Computed values

Ni–Ti–P glass (63 at.% Ni, 21 at.% Ti and 16 at.% P)
functional: r²SCAN
remark: a learned potential made the glass
dens.: 7.275 g/cm^3
formation energy: -0.471 eV/atom

CaAg2(CO3)2 (R-3)
functional: BSE on r²SCAN
carbon K-edge XANES linear dichroic signal: 24.20 Mb
Bethe-Salpeter exciton binding energy E_b of the first C 1s absorption peak: 2.5 eV